Simulation summary

Ba3Pt2 [P-3m1] / r²SCAN / reflectance at a wavelength of 450 nm: 39 % / reflectance at a wavelength of 550 nm: 29 % / reflectance at a wavelength of 633 nm: 23 % / reflectance at a wavelength of 650 nm: 26 %
Pt₃Cu₄ [R3̄, no. 148] / r²SCAN / reflectance at a wavelength of 450 nm: 56 % / reflectance at a wavelength of 550 nm: 64 % / reflectance at a wavelength of 633 nm: 68 % / reflectance at a wavelength of 650 nm: 68 %
Mg3In8 [C2/m] / r²SCAN / reflectance at a wavelength of 450 nm: 90 % / reflectance at a wavelength of 550 nm: 90 % / reflectance at a wavelength of 633 nm: 90 % / reflectance at a wavelength of 650 nm: 90 %
ScWCr₄ [F4̄3m, no. 216] / r²SCAN / reflectance at a wavelength of 450 nm: 64 % / reflectance at a wavelength of 550 nm: 66 % / reflectance at a wavelength of 633 nm: 68 % / reflectance at a wavelength of 650 nm: 68 %
VMnFe2 [P4/mmm] / r²SCAN / reflectance at a wavelength of 450 nm: 56 % / reflectance at a wavelength of 550 nm: 60 % / reflectance at a wavelength of 633 nm: 56 % / reflectance at a wavelength of 650 nm: 55 %
Sr2Ru12P7 [P-6] / r²SCAN / reflectance at a wavelength of 450 nm: 50 % / reflectance at a wavelength of 550 nm: 52 % / reflectance at a wavelength of 633 nm: 55 % / reflectance at a wavelength of 650 nm: 55 %
MnPt₅Sn [P4/mmm, no. 123] / r²SCAN / reflectance at a wavelength of 450 nm: 63 % / reflectance at a wavelength of 550 nm: 62 % / reflectance at a wavelength of 633 nm: 63 % / reflectance at a wavelength of 650 nm: 63 %
Y₅ScAl₄ [P4/mmm, no. 123] / r²SCAN / reflectance at a wavelength of 450 nm: 57 % / reflectance at a wavelength of 550 nm: 57 % / reflectance at a wavelength of 633 nm: 59 % / reflectance at a wavelength of 650 nm: 60 %
CoTe₂I [P1̄, no. 2] / r2SCAN+rVV10 / reflectance at a wavelength of 450 nm: 43 % / reflectance at a wavelength of 550 nm: 48 % / reflectance at a wavelength of 633 nm: 48 % / reflectance at a wavelength of 650 nm: 48 %
La₃Ag₃Au₂ [P6̄2m, no. 189] / r²SCAN / reflectance at a wavelength of 450 nm: 46 % / reflectance at a wavelength of 550 nm: 54 % / reflectance at a wavelength of 633 nm: 56 % / reflectance at a wavelength of 650 nm: 56 %
Ag₂Ga₇ [P3̄1m, no. 162] / r²SCAN / reflectance at a wavelength of 450 nm: 84 % / reflectance at a wavelength of 550 nm: 84 % / reflectance at a wavelength of 633 nm: 83 % / reflectance at a wavelength of 650 nm: 83 %
MgRh₂Sn₄ [R3̄m, no. 166] / r²SCAN / reflectance at a wavelength of 450 nm: 49 % / reflectance at a wavelength of 550 nm: 45 % / reflectance at a wavelength of 633 nm: 56 % / reflectance at a wavelength of 650 nm: 58 %